DFT results

SnTiSr<sub>2</sub>O<sub>6</sub> (Fm-3m, cubic) / PBE / volume of the conventional unit cell (Z = 4) 520.6 Å³ / volume per atom 13.02 Å³
Bi2TiAlO6 (P4/mmm) / PET-OMAD-S (machine-learned potential) / volume of the conventional unit cell (Z = 1) 113.8 Å³
Al<sub>2</sub>PAs (R-3m, rhombohedral) / GFN1-xTB (tight binding) / volume of the conventional unit cell (hexagonal axes) 404.3 Å³ / number of formula units Z 6
Zn<sub>2</sub>LiSbSe<sub>4</sub> (I-42m, tetragonal) / r2SCAN / volume of the conventional unit cell 411.3 Å³ / number of formula units Z 2
Mo<sub>2</sub>MgSi<sub>2</sub> (P4/mbm, tetragonal) / HSE06 / volume of the conventional unit cell (10 atoms) 143.2 Å³ / volume per atom 14.32 Å³
CrLiGe<sub>2</sub>O<sub>6</sub> (C2/c, monoclinic) / r²SCAN+U / volume of the conventional unit cell 446.0 Å³ / number of formula units Z 4
ZnMg<sub>5</sub>S<sub>2</sub>Se<sub>2</sub>Te<sub>2</sub> (P1, triclinic) / vdW-DF3-opt1 / volume of the conventional unit cell (12 atoms) 315.3 Å³ / volume per atom 26.28 Å³
CaCl2 (P42/nmc) / r²SCAN+rVV10 / volume of the conventional unit cell (Z = 2) 148.2 Å³